r²SCAN predicts that MgAlGe in Pnma, #62 has an occupation n_3p per Al atom of 2.2, an Al 3p-band center vs. EF (occupied states) of -5.00 eV, an occupation n_4s per Ge atom of 1.5, a Ge 4s-band center vs. EF (occupied states) of -8.96 eV, an occupation n_4p per Ge atom of 3.5 and a Ge 4p-band center vs. EF (occupied states) of -3.80 eV.

r²SCAN gives Ag2ZnF5 in Cmcm, #63 a formation energy per atom of -1.69 eV/atom.

r²SCAN predicts that Sr2AuO2F in R-3m, #166 has a closest Au–O contact distance of 2.01 Å, a closest Sr–O contact distance of 2.38 Å and a closest Sr–F contact distance of 2.78 Å.

r²SCAN with HSE06 band edges gives a missing P atom (VP) in zinc-blende gallium phosphide in F-43m, #216 (remark: further charges may be stable) a ZPL (h⁺ capture at q = 0) of 1.19 eV, a Franck–Condon relaxation energy on hole trapping by the 0 charge state of 0.39 eV, a mean phonon energy ħω for hole capture at q = 0 of 20 meV, a lower limit of the Huang-Rhys parameter for hole capture at q = 0 of 19.4, a classical activation energy for non-radiative capture of a hole by the defect with charge 0 of 0.41 eV and a luminescence band maximum for radiative capture of a hole by the defect with charge 0 of 0.80 eV.

r²SCAN predicts that La2Pd3InSi4 in P-4m2, #115 has a formation energy per atom of -0.83 eV/atom.

r²SCAN predicts that UCrB4 in Pbam, #55 has a ρλ along the worst axis of 27.4 ×10⁻¹⁶ Ω m².

r²SCAN gives Mg2Cu2Zn in C2/c, #15 an electric field gradient Vzz at Mg of 0.76 ×10²¹ V/m², a magnesium electric field gradient (EFG) asymmetry parameter of 0.84, an unsigned quadrupole coupling constant (QCC) of Mg of 3.66 MHz, a highest NQR transition frequency for Mg of 0.995 MHz, an electric field gradient Vzz at Cu of -4.11 ×10²¹ V/m² and a copper electric field gradient (EFG) asymmetry parameter of 0.78.

r²SCAN gives YCuAl3 in Pnma, #62 a plasma frequency ωp of 3.58 eV, a vF,rms of 5.79 ×10⁵ m/s, a resistivity–mean free path product (ρλ) of 23.1 ×10⁻¹⁶ Ω m², a smallest intraband plasma frequency of 2.47 eV, a largest principal plasma frequency of 4.78 eV and a resistivity–mean free path product along the best axis of 13.5 ×10⁻¹⁶ Ω m².

r²SCAN predicts that Mg2Pd5Ag in I4/mmm, #139 has a L* of 81, an a* of 0.00, a CIE b* of 1 and a CIE 1976 a,b chroma of 1.

HSE gives Cs2H2FCl3 in Fmm2, #42 (-1.2% uniaxial strain along [100]) a calculated minimum direct band gap of 6.187 eV.

r²SCAN+U gives CsCrP2O7 in P21/c a ΔE_hull of 0.0 meV/atom and a mass density of 3.88 g/cm3.

HSE gives YTi3Al8 in R3m, #160 a near-Fermi-level density of states (DOS, window half-width ≈ 0.4 eV) of 0.344 states/eV per atom.